Simulation summary

Q: What does DFT-r2SCAN give for Mg₄GaSn in C2/m?
A: The cell volume (Z = 2) is 256.9 Å³.

Q: What does DFT-PBEsol give for CaZrSn2O7 in C2?
A: The unit cell volume (22 atoms) is 335.4 Å³ and the volume per atom is 15.25 Å³.

Task: estimate the r2SCAN+rVV10 result for La₃FeAl₃Si₂ in P6̄2m.
Answer: cell volume 192.9 Å³, number of atoms in the cell 9 and volume per atom 21.43 Å³

Task: estimate the DFT-PBEsol result for C15 CaPd₂ in Fd3̄m.
Answer: volume of the conventional unit cell (24 atoms) 440.3 Å³

Task: estimate the DFT-r2SCAN result for ScAuSi in F-43m.
Answer: volume of the conventional unit cell 234.6 Å³ and number of atoms in the cell 12

Task: estimate the DFT-r2SCAN result for TaNbC₂ in P4/mmm.
Answer: cell volume V (4 atoms) 44.77 Å³

Q: What does MACE-MPA-0 (machine-learned potential) give for NaPSeTe in P3m1?
A: The cell volume V (4 atoms) is 125.7 Å³.

Task: estimate the r2SCAN+D3(BJ) result for Sb₂Sc₂SeS₃Te₂ in Cm.
Answer: volume of the conventional unit cell 527.0 Å³ and number of formula units Z 2

Task: estimate the DFT-PBEsol result for Li₂PbGeS₄ in I4̄2m.
Answer: unit-cell volume 323.7 Å³ and number of formula units Z 2

Q: What does vdW-DF3-opt2 give for Zr₂MoAu in P4/mmm?
A: The unit-cell volume is 75.74 Å³, the number of formula units Z is 1 and the volume per atom is 18.94 Å³.

Q: What does DFT-r2SCAN give for half-Heusler LuPtBi in F4̄3m?
A: The cell volume V (12 atoms) is 290.3 Å³.

Task: estimate the DFT-r2SCAN result for SrAg₄Zn₂ in I4/mmm.
Answer: volume of the unit cell 269.4 Å³, number of atoms in the cell 14 and volume per atom 19.24 Å³

Task: estimate the DFT-PBEsol result for Sb5Ga2P6As in R3m.
Answer: cell volume V (hexagonal axes) 1167 Å³, number of atoms in the cell 42 and volume per atom 27.79 Å³

Q: What does DFT-r2SCAN give for Zn3GaAlSe6 in R3?
A: The conventional cell volume (hexagonal axes) is 790.4 Å³ and the number of formula units Z is 3.

Task: estimate the DFT-r2SCAN result for CsTaSe₃ in P6₃mc.
Answer: cell volume 316.6 Å³ and number of atoms in the cell 10

Q: What does DFT-PBE give for LiZr₅Sn₃ in P6₃/mcm?
A: The unit cell volume (Z = 2) is 389.7 Å³.